1. Ti4Zn in I4/mmm: SevenNet-l3i5 (machine-learned potential) volume of the unit cell (Z = 2) 167.4 Å³